Boltzmann equation in r2SCAN+rVV10 run on Sr2AuBi [Fm-3m], temperature: 300 finished: mean ratio of phonon line width to phonon frequency at room temperature (DFT-BTE, r2SCAN) = 12.03 %
Boltzmann equation in r2SCAN+rVV10 run on CrBS3 [#167], temperature: 300 finished: mean ratio of phonon line width to phonon frequency at room temperature (DFT-BTE, r2SCAN) = 0.59 %, relative coherence contribution to the lattice thermal conductivity at room temperature (BTE, r2SCAN) = 1.28 %